Calculated properties

Task: estimate the MS2 result for rock-salt BaTe in Fm-3m.
Answer: conventional cell volume 347.6 Å³ and number of formula units Z 4

Q: What does r2SCAN+rVV10 give for IrZn<sub>2</sub>Sb in P6<sub>3</sub>/mmc?
A: The conventional cell volume (8 atoms) is 156.6 Å³.

Q: What does PBE+U give for BaSrZr<sub>2</sub>O<sub>6</sub> in R3m?
A: The conventional cell volume (hexagonal axes) is 445.6 Å³, the number of atoms in the cell is 30 and the volume per atom is 14.85 Å³.

Task: estimate the DFT (PBEsol) result for BaVO<sub>3</sub> in Cmmm.
Answer: conventional cell volume 118.2 Å³ and number of atoms in the cell 10